r²SCAN, from the Fermi surface gives NdSbTe4 (P4/nmm) an average plasma frequency ω_p of 6.64 eV.